Calculated properties

HSE06 gives ZnCd3STe3 in R3m, No. 160 (under biaxial strain of -3% in the (11-20) plane) a strain normal to the (11-20) plane of 2.774 %.